Computed values

Q: What does r2SCAN+rVV10 give for monoclinic PtSnSe₄ (platinum tin selenide) (space group P2/m) (300 K)?
A: The median free path (heat carriers) is 61 nm, the median speed (heat carriers) is 2.3 km/s and the median lifetime (heat carriers) is 22 ps.

Task: estimate the r²SCAN result for rhombohedral Gd₆IrO₁₂ (gadolinium iridium oxide) (space group R3̄) (300 K).
Answer: median free path (heat carriers) 53 nm, median speed (heat carriers) 2.7 km/s and median lifetime (heat carriers) 17 ps

Q: What does r²SCAN give for Ga4CO4 (space group Cmc21) (at 300 K)?
A: The median free path (heat carriers) is 190 nm, the median speed (heat carriers) is 3.1 km/s and the median lifetime (heat carriers) is 48 ps.

Task: estimate the r2SCAN+rVV10 result for hexagonal Ba₂Mn₂Sb₂O (space group P6₃/mmc) (600 K).
Answer: median free path (heat carriers) 14 nm, median speed (heat carriers) 1.8 km/s and median lifetime (heat carriers) 8.0 ps

Task: estimate the r²SCAN result for monoclinic trisodium hexafluoroaluminate (300 K).
Answer: median free path (heat carriers) 11 nm, median speed (heat carriers) 2.9 km/s and median lifetime (heat carriers) 2.9 ps

Task: estimate the r²SCAN result for NbSbO4 (space group Pna21) (at 300 K).
Answer: median free path (heat carriers) 8.0 nm, median speed (heat carriers) 2.3 km/s and median lifetime (heat carriers) 3.6 ps

Q: What does r²SCAN give for orthorhombic Ca₅Al₂P₆ (calcium aluminum phosphide) (space group Pbam) (600 K)?
A: The median free path (heat carriers) is 14 nm, the median speed (heat carriers) is 3.8 km/s and the median lifetime (heat carriers) is 3.1 ps.

Q: What does r2SCAN+rVV10 give for trigonal Ca₃Se₂S (space group P3̄m1) (600 K)?
A: The median free path (heat carriers) is 15 nm, the median speed (heat carriers) is 2.6 km/s and the median lifetime (heat carriers) is 5.9 ps.

Q: What does r2SCAN+rVV10 give for Ca5As4 (space group Cmce) (at 600 K)?
A: The median free path (heat carriers) is 8.4 nm, the median speed (heat carriers) is 2.6 km/s and the median lifetime (heat carriers) is 2.8 ps.

Q: What does r²SCAN give for cubic Ba₂PtHfO₆ (barium platinum hafnium oxide) (space group Fm3̄m) (300 K)?
A: The median free path (heat carriers) is 28 nm, the median speed (heat carriers) is 2.8 km/s and the median lifetime (heat carriers) is 12 ps.

Q: What does r2SCAN+rVV10 give for monoclinic BaAgAuGeS₄ (space group C2) (300 K)?
A: The median free path (heat carriers) is 21 nm, the median speed (heat carriers) is 1.5 km/s and the median lifetime (heat carriers) is 13 ps.

Task: estimate the r2SCAN+rVV10 result for AmI2 (space group P21/c) (at 300 K).
Answer: median free path (heat carriers) 16 nm, median speed (heat carriers) 1.2 km/s and median lifetime (heat carriers) 11 ps

Task: estimate the r²SCAN result for tetragonal SCOC (Sr₂CuO₂Cl₂) (space group I4/mmm) (600 K).
Answer: median free path (heat carriers) 6.5 nm, median speed (heat carriers) 2.8 km/s and median lifetime (heat carriers) 2.3 ps

Q: What does r²SCAN give for orthorhombic CuAlTeS (space group I2₁2₁2₁) (300 K)?
A: The median free path (heat carriers) is 110 nm, the median speed (heat carriers) is 2.3 km/s and the median lifetime (heat carriers) is 44 ps.

Task: estimate the r2SCAN+rVV10 result for Ga2TeS2 (space group Cc) (at 600 K).
Answer: median free path (heat carriers) 40 nm, median speed (heat carriers) 2.0 km/s and median lifetime (heat carriers) 18 ps

Q: What does r²SCAN give for trigonal BaY₆Si₃B₆O₂₄F₂ (space group P3m1) (600 K)?
A: The median free path (heat carriers) is 27 nm, the median speed (heat carriers) is 3.6 km/s and the median lifetime (heat carriers) is 7.1 ps.